RhScSi (No. 62) by r2SCAN+SOC => unit cell volume 190.9 Å³, number of formula units Z 4
Rh3ZrY2 (No. 164) by r²SCAN => cell volume V (6 atoms) 115.1 Å³, volume per atom 19.19 Å³
Al2AuRu (No. 65) by r²SCAN => unit cell volume (8 atoms) 115.1 Å³
AlGaIn2P3Sb (No. 8) by LC-ωPBE => unit-cell volume 381.8 Å³, number of formula units Z 2
FeMnAs (No. 129) by PBEsol => cell volume V (Z = 2) 77.14 Å³
SrIBr (No. 57) by r2SCAN+rVV10 => cell volume V 426.8 Å³, number of atoms in the cell 12, volume per atom 35.57 Å³
Pd4LaSr (No. 216) by r²SCAN => unit cell volume (24 atoms) 481.4 Å³
MoAs (No. 194) by LDA => volume of the conventional unit cell (4 atoms) 62.11 Å³, volume per atom 15.53 Å³
MgSiPAs (R3m) by PET-MAD-S 1.6 (machine-learned potential) => unit cell volume (hexagonal axes) 270.8 Å³, number of formula units Z 3, volume per atom 22.57 Å³
Ga2NiSe4 (No. 87) by r2SCAN+rVV10 => conventional cell volume 317.5 Å³, number of formula units Z 2
Hf7AgGa2 (P4/mmm) by r²SCAN => volume of the conventional unit cell (20 atoms) 392.0 Å³
PrB6 (No. 221) by vdW-DF3-opt2 => unit cell volume 70.42 Å³, number of formula units Z 1
V4Mn5 (I4/mmm) by PET-OMat-S (machine-learned potential) => unit cell volume 212.1 Å³, number of atoms in the cell 18
MoCs2Cl6 (No. 225) by r2SCAN+U+rVV10 => unit cell volume 1060 Å³, number of atoms in the cell 36
ScSr4Ba (No. 38) by PBEsol => cell volume V (Z = 2) 546.2 Å³, volume per atom 45.52 Å³
Sb2SeTe2 (No. 12) by PBEsol+D3(BJ) => cell volume V 282.3 Å³, number of formula units Z 2
AuSr2SbO6 (No. 12) by MACE-MPA-0 (machine-learned potential) => cell volume V (Z = 2) 296.9 Å³, volume per atom 14.84 Å³
InTiB (No. 164) by r²SCAN => cell volume V (18 atoms) 268.7 Å³, volume per atom 14.93 Å³
Bi2Pb3Te6 (No. 166) by r²SCAN => volume of the conventional unit cell (hexagonal axes) 1163 Å³, number of formula units Z 3
GeSiO4 (No. 65) by HSE06 => cell volume V 101.9 Å³, number of formula units Z 2
CuPt3 (No. 166) by PET-MAD-S 1.6 (machine-learned potential) => volume of the unit cell (hexagonal axes, Z = 3) 174.0 Å³, volume per atom 14.50 Å³
hexagonal WC (P-6m2) by r²SCAN => unit cell volume 20.84 Å³, number of atoms in the cell 2
AlFe3Mn4 (No. 71) by r²SCAN => unit-cell volume (16 atoms) 203.8 Å³, volume per atom 12.74 Å³
RuPmRa2O6 (No. 225) by r²SCAN => unit cell volume (40 atoms) 626.8 Å³